First-principles data

We ran EAM (force field) on D03 triiron aluminide and found that its conventional cell volume (Z = 4) is 200.6 Å³. We ran r²SCAN on Ba2PI (P-3m1) and found that its conventional cell volume (4 atoms) is 161.9 Å³ and its volume per atom is 40.48 Å³. When Mg3GeN (Pm-3m) is calculated with WC, the conventional cell volume (Z = 1) is 78.23 Å³. We ran r²SCAN on Ni$_{2}$In$_{3}$ intermetallic (P-3m1, No. 164) and found that its conventional cell volume (Z = 1) is 88.22 Å³ and its volume per atom is 17.64 Å³. When rocksalt hafnium mononitride (Fm-3m, No. 225) is calculated with r2SCANh, the conventional cell volume is 92.32 Å³, the number of atoms in the cell is 8 and the volume per atom is 11.54 Å³. We ran r²SCAN on Y2PtAs (Cmcm) and found that its conventional cell volume (Z = 4) is 377.8 Å³. When wurtzite mercuric selenide (P6$_{3}$mc, No. 186) is calculated with optB88-vdW, the conventional cell volume (Z = 2) is 118.3 Å³ and the volume per atom is 29.58 Å³. When WMo$_{4}$ intermetallic (Fmmm, No. 69) is calculated with PBEsol, the conventional cell volume is 308.9 Å³, the number of formula units Z is 4 and the volume per atom is 15.44 Å³. We ran MACE-MPA-0 (machine-learned potential) on γ-cuprous chloride and found that its conventional cell volume is 160.3 Å³ and its number of formula units Z is 4. We ran r²SCAN on SrMgZnAl$_{2}$ intermetallic (Imm2, No. 44) and found that its conventional cell volume is 227.4 Å³ and its number of formula units Z is 2. When PdAu$_{2}$Sn intermetallic (Fm-3m, No. 225) is calculated with PBEsol, the conventional cell volume is 281.9 Å³ and the number of formula units Z is 4. When AcNbO4 (P2/c) is calculated with r2SCAN+rVV10, the conventional cell volume (12 atoms) is 175.2 Å³. When BGaP$_{2}$ (Pmc2$_{1}$, No. 26) is calculated with MS1, the conventional cell volume (8 atoms) is 124.4 Å³. We ran PET-MAD-S 1.6 (machine-learned potential) on B$_{4}$NPSb$_{2}$ (R3m, No. 160) and found that its conventional cell volume (hexagonal axes, Z = 3) is 325.2 Å³. We ran r²SCAN on RhPd$_{2}$ intermetallic (Immm, No. 71) and found that its conventional cell volume (6 atoms) is 88.38 Å³ and its volume per atom is 14.73 Å³. When BeAlBO4 (R3, no. 146) is calculated with HSE06, the conventional cell volume (hexagonal axes, Z = 18) is 1076 Å³. When MoCr$_{2}$MnAl$_{2}$ intermetallic (P4mm, No. 99) is calculated with r²SCAN, the conventional cell volume is 83.82 Å³ and the number of formula units Z is 1. When BaV$_{2}$F$_{12}$ (barium vanadium fluoride) (Fd-3, No. 203) is calculated with HSE06, the conventional cell volume is 4364 Å³ and the number of formula units Z is 8. We ran HSE06 on Ga8BiAs7 (F-43m) and found that its conventional cell volume is 1534 Å³ and its number of atoms in the cell is 64. When YRh$_{6}$Sb$_{4}$ (yttrium rhodium antimonide) (P-6m2, No. 187) is calculated with r²SCAN, the conventional cell volume (Z = 1) is 198.7 Å³. We ran PBEsol on Mg$_{2}$Zn$_{3}$S$_{5}$ (magnesium zinc sulfide) (Imm2, No. 44) and found that its conventional cell volume is 409.9 Å³, its number of formula units Z is 2 and its volume per atom is 20.49 Å³. When AsClO$_{4}$Y$_{4}$ (P2/m, No. 10) is calculated with PBE, the conventional cell volume (Z = 1) is 173.4 Å³. We ran BLYP+D3(BJ) on CaCdP (calcium cadmium phosphide) (C2/m, No. 12) and found that its conventional cell volume is 279.3 Å³ and its number of formula units Z is 4. When BaSi2 (P6/mmm) is calculated with LDA, the conventional cell volume (3 atoms) is 71.64 Å³ and the volume per atom is 23.88 Å³. We ran r2SCAN+rVV10 on TiRu$_{2}$P$_{3}$ (titanium ruthenium phosphide) (P2$_{1}$/c, No. 14) and found that its conventional cell volume is 331.9 Å³ and its number of formula units Z is 4. When RbAgInF6 (C2) is calculated with HSE06, the conventional cell volume (18 atoms) is 355.0 Å³ and the volume per atom is 19.72 Å³. We ran rev-vdW-DF2 on In$_{3}$Te$_{4}$ (indium telluride) (C2/m, No. 12) and found that its conventional cell volume (Z = 2) is 436.0 Å³. When Co$_{2}$Al$_{3}$ intermetallic (I4/mmm, No. 139) is calculated with r²SCAN, the conventional cell volume (Z = 2) is 121.9 Å³. We ran r²SCAN on CGe$_{2}$Si$_{7}$ (R3m, No. 160) and found that its conventional cell volume (hexagonal axes, 30 atoms) is 559.1 Å³. When rubidium tetrafluoroaurate (RbAuF$_{4}$) (Immm, No. 71) is calculated with r2SCAN+D3(BJ)-ATM, the conventional cell volume is 401.0 Å³ and the number of formula units Z is 4. When magnesium indium selenide (MgIn$_{2}$Se$_{4}$) (P2$_{1}$/m, No. 11) is calculated with HSE06+D3, the conventional cell volume (Z = 2) is 369.0 Å³ and the volume per atom is 26.36 Å³. We ran r2SCAN+SOC on ZrPtIn$_{5}$ intermetallic (P4/mmm, No. 123) and found that its conventional cell volume is 155.2 Å³, its number of formula units Z is 1 and its volume per atom is 22.17 Å³.